DFT results

NbMo3 (Fm-3m) / r2SCAN / D(E) averaged from about 0.2 eV below to about 0.2 eV above E_F 0.507 states/eV per atom / average Fermi velocity 7.091 10⁵ m/s
Ag₂BeGeSe₄ (I-4, #82), at T = 300 K / r2SCAN / κ_L,a 0.88 W/m-K / lattice thermal conductivity κ_l in the b direction 0.88 W/m-K / lattice part of the thermal conductivity along c 0.63 W/m-K
CdH₂O₂ (P-3m1, #164) / r²SCAN+rVV10 / electric field gradient V_zz at Cd 5.21 ×10²¹ V/m² / cadmium electric field gradient (EFG) asymmetry parameter 0.00 / electric field gradient V_zz at O 11.2 ×10²¹ V/m² / oxygen electric field gradient (EFG) asymmetry parameter 0.00 / O NQCC (absolute value) 6.96 MHz / highest O NQR frequency 2.09 MHz
BaZn11 (I41/amd), (211) surface / r2SCAN / E_surf 1.02 J/m²
C₁₂H₇ClFN₃ (P-1, #2) / HSE06 / calculated smallest direct gap 3.27 eV / calculated band gap with SOC 3.27 eV
(Co₀.₂₅Fe₀.₇₅)₂B (I4/mcm, #140), random solid solution / r2SCAN / formation enthalpy -0.23 eV atom⁻¹
BaMn₂Sb₂ (I4/mmm, #139) / r²SCAN+rVV10 / electron effective mass 0.35 mₑ
indium(101)/Zr₃O(0001) junction / r²SCAN+rVV10 / work of separation W_sep 3.11 J/m² / smallest cross-interface atomic separation 3.11 Å / work function of In minus that of Zr₃O -0.41 eV
Br₆NaPuSc (P-31c, #163) / r²SCAN+rVV10 / hole effective density of states (Nv) at 300 K 4.3e+20 cm⁻³ / E(VB) − E(VB−1) in the spin channel of the valence-band maximum 0.00 eV
Al₂C₃N₆ (R-3c, #167), beryllium atom occupying an aluminum lattice site / r²SCAN with HSE06 band edges (remark: further charges may be stable) / zero-phonon transition energy for electron capture by the q = 0 defect 2.74 eV / d_FC (electron capture, initial charge state 0) 0.77 eV / avg. phonon energy (e⁻ capture at q = 0) 83 meV / classical nonradiative multiphonon (NMP) barrier for electron capture in charge state 0 1.27 eV / PL peak position for radiative electron capture by the 0 charge state 1.98 eV / emission linewidth at 300 K for electron capture by the 0 charge state 0.62 eV
Pt5AgP (P4/mmm) / r2SCAN / cell volume per atom 15.5 Å³/atom
Ag₂CrF₈H₂ (C2/m, #12) / r²SCAN+U / electric field gradient V_zz at H 2.65 ×10²¹ V/m² / hydrogen electric field gradient (EFG) asymmetry parameter 0.02 / H NQCC (absolute value) 0.183 MHz / highest H NQR frequency 0.138 MHz
Pd₃Ru₃Ta₂ (Pmmm, #47) / r2SCAN (remark: metallic, and in good metals electrons carry most of the heat) / B/G 1.95 / longitudinal sound velocity 5.69 km/s / sound velocity v_T (shear mode) 3.14 km/s / average sound velocity 3.50 km/s / Debye temperature 424 K / minimum lattice thermal conductivity 1.1 W/m-K
AlPu₃S₆ (Cmc2₁, #36) / r2SCAN / m_h* along c 11 mₑ
In₃ScTe₆Y₂ (C2/m, #12), mobile holes (h⁺) / HSE06 with spin–orbit coupling / highest power factor normalised by the relaxation time at 300 K 1.1 ×10¹⁰ W/(m K² s) / highest power factor normalised by the relaxation time at 600 K 3.2 ×10¹⁰ W/(m K² s) / highest power factor normalised by the relaxation time at 900 K 5.9 ×10¹⁰ W/(m K² s)
Na3LiNp2O6 (P-1) / r2SCAN / cell volume per atom 13.7 Å³/atom
C₂₄H₂₈N₂ (P-1, #2) / r²SCAN+rVV10 / formation enthalpy -0.05 eV atom⁻¹
C₁₁H₁₃ClN₂O₅S (P-1, #2) / HSE06 / calculated smallest direct gap 3.28 eV / calculated band gap with SOC 3.28 eV
Cs₂O₇U₂(001) surface (C2/m, #12), Cs-terminated, with O beneath, from the bulk band edges / HSE06 / surface EA 1.46 eV
Ta2WVS8 (Pmm2) / rVV10 / total magnetic moment per atom 0.15 Bohr magnetons per atom
Sr4ZnSn8 (Pmm2) / r2SCAN / mean Bader charge on strontium atoms 1.37 e / mean Bader charge on zinc atoms -0.29 e / mean Bader charge on tin atoms -0.65 e
Li₂NbO₆Ta(01-12) surface (R3, #146) / r2SCAN / E_surf 0.97 J/m²
Mn₈ZnZr₃ (P3m1, #156) / r2SCAN / electric field gradient V_zz at Zn -1.61 ×10²¹ V/m² / zinc electric field gradient (EFG) asymmetry parameter 0.79 / Zn NQCC (absolute value) 4.76 MHz / highest Zn NQR frequency 1.30 MHz
NiPSc (Pnma, #62) / r²SCAN with spin–orbit coupling (remark: The undoped crystal's own electrons and holes change the coefficient by 10 μV/K or more up to 10²⁰ per cm³ at 300 K, up to 10²⁰ at 600 K and up to 10²¹ at 900 K, and the second set's often at heavier doping and lower temperature too. Those values, of which some even have their sign reversed, hang on the overlap, and on giving electrons and holes the same relaxation time. r2SCAN can close a real gap. HSE06 gives these bands no gap) / relaxation-time-normalized electrical conductivity of the undoped crystal parallel to the a axis at 300 K 6.1 ×10¹⁸ per Ω m s / relaxation-time-normalized electrical conductivity of the undoped crystal parallel to the a axis at 600 K 8.3 ×10¹⁸ per Ω m s / relaxation-time-normalized electrical conductivity of the undoped crystal parallel to the a axis at 900 K 11 ×10¹⁸ per Ω m s / b-axis electrical conductivity per relaxation time σ/τ of the undoped material at 300 K 19 ×10¹⁸ per Ω m s / b-axis electrical conductivity per relaxation time σ/τ of the undoped material at 600 K 28 ×10¹⁸ per Ω m s / b-axis electrical conductivity per relaxation time σ/τ of the undoped material at 900 K 38 ×10¹⁸ per Ω m s
AlGaInTe₃ (Cm, #8), (001) biaxial strain, ε = +1.6% / r²SCAN+D3(BJ) / electron effective mass 0.26 mₑ
F₃KRb (Imma, #74) / HSE06 / calculated smallest direct gap 2.78 eV
Bi₂Mg₄RbSb (P4/mmm, #123) / r²SCAN+rVV10 shifted to the HSE06 gap / calculated absorption threshold measured from the band-gap energy 0.22 eV / direct absorption onset at α = 10 μm⁻¹ 2.41 eV / direct-transition absorption coefficient α(589 nm) 3.9 per μm / ideal solar cell efficiency for a 0.5 μm thick absorber with direct absorption only 25.1 %
amorphous HfSiO4, C on Si's site / HSE06 (remark: this method failed its lab check; a learned potential made the glass; the carrier often lies away from the defect) / SD of the (+1/0) level above E_V over sites 0.12 eV / SD of the (0/-1) level above E_V over sites 0.45 eV / SD of the (-1/-2) level above E_V over sites 0.46 eV
amorphous As48Te52 / r²SCAN+rVV10 (remark: a learned potential made the glass) / harmonic phonon specific heat at 100 K 0.188 J/(g K) / harmonic phonon specific heat at 150 K 0.215 J/(g K) / harmonic phonon specific heat at 200 K 0.226 J/(g K) / harmonic phonon specific heat at 250 K 0.232 J/(g K) / harmonic phonon specific heat at 300 K 0.236 J/(g K) / harmonic phonon specific heat at 400 K 0.239 J/(g K)
Cr₂Li₃PuSe₆ (C2/m, #12) / r2SCAN / electron effective mass 1.30 mₑ
Co₆CuTi₅ (Immm, #71) / r2SCAN (remark: metallic, and in good metals electrons carry most of the heat) / B/G 1.91 / longitudinal sound velocity 6.29 km/s / sound velocity v_T (shear mode) 3.49 km/s / average sound velocity 3.89 km/s / Debye temperature 495 K / minimum lattice thermal conductivity 1.4 W/m-K
As₂MnO₈Ra (C2/m, #12) / HSE06 / calculated smallest direct gap 3.63 eV / calculated band gap with SOC 3.60 eV